Calculated properties

According to HSE, TaPt5 (P2/m) has a volume of the unit cell of 92.55 Å³ and a number of formula units Z of 1.
At the r²SCAN level, Ba3Si6O9N4 (P3) shows a volume of the unit cell of 309.8 Å³ and a number of formula units Z of 1.